r2SCAN+rVV10 with HSE06 band edges run on P6/mmm TaB2(0001)/Pnma YFeO3(110) interface (remark: this method failed a lab check: a barrier's change between two metals on one substrate) finished: electron barrier = 0.923 eV, hole barrier = 2.71 eV
r2SCAN+rVV10 with HSE06 band edges run on Pt(001) deposited on BaO(001) finished: electron barrier = 1.43 eV
r2SCAN+rVV10 with HSE06 band edges run on P63/mmc VP(10-10) on P-421m AgYTe2(001) (remark: this method failed a lab check: a barrier's change between two metals on one substrate) finished: electron barrier = 0.83 eV, hole barrier = 0.61 eV
r2SCAN with HSE06 band edges run on Zr on BP(110) (remark: this method failed a lab check: a barrier's change between two contacts on one III–V crystal; this method failed a lab check: a barrier's change between two nitrides or other such compounds on Si or Ge) finished: electron barrier = 1.05 eV, hole barrier = 0.90 eV